{"compound": "BaPdP2O8", "space_group": "C2/m, #12", "system": "temperature: 300 K", "method": "r²SCAN", "upper cut-off frequency enclosing 90% of the integrated spectral thermal conductivity κ(ω) [cm⁻¹]": 331}
{"compound": "Mg2MnN2", "space_group": "C2/m", "system": "at 600 K", "method": "r²SCAN", "upper cut-off frequency enclosing 50% of the integrated spectral thermal conductivity κ(ω) [cm⁻¹]": 86, "upper cut-off frequency enclosing 90% of the integrated spectral thermal conductivity κ(ω) [cm⁻¹]": 281}
{"compound": "FeGeMoO6", "space_group": "P42nm, #102", "system": "temperature: 300 K", "method": "r2SCAN+U", "upper cut-off frequency enclosing 50% of the integrated spectral thermal conductivity κ(ω) [cm⁻¹]": 91, "upper cut-off frequency enclosing 90% of the integrated spectral thermal conductivity κ(ω) [cm⁻¹]": 228}
{"compound": "HfCu2Te3", "space_group": "C2/m, #12", "system": "temperature: 300 K", "method": "r²SCAN", "upper cut-off frequency enclosing 50% of the integrated spectral thermal conductivity κ(ω) [cm⁻¹]": 27, "upper cut-off frequency enclosing 90% of the integrated spectral thermal conductivity κ(ω) [cm⁻¹]": 61}
{"compound": "ZrCeBa3S6", "space_group": "R-3c, #167", "system": "temperature: 600 K", "method": "r2SCAN+rVV10", "upper cut-off frequency enclosing 50% of the integrated spectral thermal conductivity κ(ω) [cm⁻¹]": 36, "upper cut-off frequency enclosing 90% of the integrated spectral thermal conductivity κ(ω) [cm⁻¹]": 120}
{"compound": "CuKF3", "space_group": "P4/mbm, #127", "system": "temperature: 300 K", "method": "r²SCAN", "upper cut-off frequency enclosing 50% of the integrated spectral thermal conductivity κ(ω) [cm⁻¹]": 79, "upper cut-off frequency enclosing 90% of the integrated spectral thermal conductivity κ(ω) [cm⁻¹]": 328}
{"compound": "Mg2Te3O8", "space_group": "C2/c, #15", "system": "temperature: 600 K", "method": "r²SCAN", "upper cut-off frequency enclosing 50% of the integrated spectral thermal conductivity κ(ω) [cm⁻¹]": 47, "upper cut-off frequency enclosing 90% of the integrated spectral thermal conductivity κ(ω) [cm⁻¹]": 268}
{"compound": "NiLuO3 perovskite", "space_group": "P21/c, #14", "system": "temperature: 600 K", "method": "r2SCAN+U", "upper cut-off frequency enclosing 50% of the integrated spectral thermal conductivity κ(ω) [cm⁻¹]": 63, "upper cut-off frequency enclosing 90% of the integrated spectral thermal conductivity κ(ω) [cm⁻¹]": 261}